According to r²SCAN, ZnSb2O6 (P42/mnm) has a unit cell volume of 203.8 Å³ and a number of formula units Z of 2.
At the r²SCAN+D3(BJ) level, orthorhombic InAl2BN4 (Amm2, no. 38) shows a unit cell volume of 459.7 Å³, a number of formula units Z of 4 and a volume per atom of 14.37 Å³.